Crystal; Space group; Method; Result
cubic AlPb3; #221; GGA-PBEsol; "cell volume V (4 atoms) 110.3 Å³; volume per atom 27.58 Å³"
Co2AlGa3; Pn-3m; BEEF-vdW; "volume of the conventional unit cell 183.8 Å³; number of atoms in the cell 12"
monoclinic NaPdF4; #14; GGA-PBE; conventional cell volume (12 atoms) 172.8 Å³
orthorhombic TaRuIrCo; #47; GGA-PBEsol; unit-cell volume (4 atoms) 54.37 Å³
BaCaZr2O6; Imm2; MACE-MPA-0 (machine-learned potential); "volume of the unit cell 289.9 Å³; number of formula units Z 2"
In2Ga3N5; R3m; GGA-PBEsol; cell volume V (hexagonal axes, 30 atoms) 389.4 Å³
hexagonal Bi; #194; PET-OMat-S (machine-learned potential); conventional cell volume (2 atoms) 62.08 Å³
half-Heusler TiFeSb; -; GGA-PBE; "unit cell volume 212.0 Å³; number of atoms in the cell 12; volume per atom 17.67 Å³"
CdSb2O6; P-31m; GGA-PBEsol; "volume of the conventional unit cell (Z = 1) 116.3 Å³; volume per atom 12.92 Å³"
CrRhAl2; Fm-3m; r²SCAN; conventional cell volume (Z = 4) 219.4 Å³
tetragonal Y5CuGa4; #123; GGA-PBEsol; "unit-cell volume 215.6 Å³; number of atoms in the cell 10"
tetragonal Hf4VGa3; #140; GGA-PBEsol; "cell volume V 563.1 Å³; number of atoms in the cell 32"
tetragonal ScPd8; #139; GGA-PBEsol; "unit cell volume 267.8 Å³; number of atoms in the cell 18"
tetragonal MgTiO3; #99; r²SCAN; "volume of the unit cell (Z = 1) 61.94 Å³; volume per atom 12.39 Å³"
Cd6Se5Te; P-3m1; PET-MAD-S 1.6 (machine-learned potential); "volume of the conventional unit cell 285.2 Å³; number of atoms in the cell 12"
orthorhombic CaSiN2; #61; SCAN; unit cell volume (64 atoms) 767.4 Å³
hexagonal SrSi2; #194; r²SCAN-L; "volume of the unit cell (6 atoms) 138.7 Å³; volume per atom 23.12 Å³"
triclinic Sc4Mo4B5C; #1; GGA-PBEsol; volume of the unit cell (14 atoms) 190.1 Å³
tetragonal ScTiPd2; #123; r²SCAN+rVV10; "unit-cell volume 66.84 Å³; number of formula units Z 1"
rhombohedral WHfCSi; #160; GGA-PBEsol; "volume of the conventional unit cell (hexagonal axes, 12 atoms) 168.0 Å³; volume per atom 14.00 Å³"
Ca6GaN5; P63/mcm; r²SCAN; "conventional cell volume (24 atoms) 415.2 Å³; volume per atom 17.30 Å³"
rhombohedral CrFeO3; #161; PBEsol+U; "unit cell volume (hexagonal axes) 297.7 Å³; number of atoms in the cell 30"
TiMg; R-3m; EAM (force field); "cell volume V (hexagonal axes) 117.6 Å³; number of atoms in the cell 6; volume per atom 19.59 Å³"
InAlN2; I-42d; PET-OMAD-S (machine-learned potential); "volume of the conventional unit cell 203.8 Å³; number of atoms in the cell 16"